First-principles data

Q: What does r2SCAN meta-GGA give for V12Ge3Si in Pmmm?
A: The 3d-projected electron count per V site in the occupied bands is 4.0, the V 3d-band center vs. EF (occupied states) is -1.50 eV, the 4s-projected electron count per Ge site in the occupied bands is 1.3, the Ge 4s-band center vs. EF (occupied states) is -9.61 eV, the 4p-projected electron count per Ge site in the occupied bands is 3.3 and the Ge 4p-band center vs. EF (occupied states) is -3.61 eV.

Task: estimate the r2SCAN meta-GGA result for CaGa2(SeO3)4 in P-1.
Answer: 2p-projected electron count per O site in the occupied bands 4.9 and occupied O 2p band center relative to the valence band maximum -2.70 eV

Q: What does r2SCAN meta-GGA give for La2Pd6Si in R-3m?
A: The 3p-projected electron count per Si site in the occupied bands is 2.8 and the Si 3p-band center vs. EF (occupied states) is -3.85 eV.

Task: estimate the r2SCAN meta-GGA result for Cd(BF4)F in C2/c.
Answer: 4d-projected electron count per Cd site in the occupied bands 9.9, occupied Cd 4d band center relative to the valence band maximum -4.86 eV, 2p-projected electron count per B site in the occupied bands 0.8, occupied B 2p band center relative to the valence band maximum -5.39 eV, 2p-projected electron count per F site in the occupied bands 5.6 and occupied F 2p band center relative to the valence band maximum -2.79 eV

Task: estimate the r2SCAN meta-GGA result for HoMo2SbO9 in C2/c.
Answer: 5d-projected electron count per Ho site in the occupied bands 1.1, occupied Ho 5d band center relative to the valence band maximum -3.48 eV, 4d-projected electron count per Mo site in the occupied bands 3.4, occupied Mo 4d band center relative to the valence band maximum -4.28 eV, 5s-projected electron count per Sb site in the occupied bands 1.5 and occupied Sb 5s band center relative to the valence band maximum -5.59 eV

Q: What does r2SCAN+rVV10 give for Rb3AcPu2S6 in C2/m, #12?
A: The 4p-projected electron count per Rb site in the occupied bands is 6.0, the occupied Rb 4p band center relative to the valence band maximum is -11.40 eV, the 6d-projected electron count per Ac site in the occupied bands is 1.7, the 5f-projected electron count per Ac site in the occupied bands is 0.4, the occupied Ac 5f band center relative to the valence band maximum is -2.54 eV and the 6d-projected electron count per Pu site in the occupied bands is 2.0.

Q: What does r2SCAN+U give for Na2Tl2CoF6 in C2/m, #12?
A: The 6s-projected electron count per Tl site in the occupied bands is 1.7, the occupied Tl 6s band center relative to the valence band maximum is -3.66 eV, the 6p-projected electron count per Tl site in the occupied bands is 0.6, the occupied Tl 6p band center relative to the valence band maximum is -4.08 eV, the 3d-projected electron count per Co site in the occupied bands is 7.1 and the occupied Co 3d band center relative to the valence band maximum is -2.24 eV.

Task: estimate the r2SCAN meta-GGA result for Li5MnN4 in Pmmn.
Answer: 3d-projected electron count per Mn site in the occupied bands 5.0, occupied Mn 3d band center relative to the valence band maximum -4.10 eV, 2p-projected electron count per N site in the occupied bands 4.3 and occupied N 2p band center relative to the valence band maximum -2.28 eV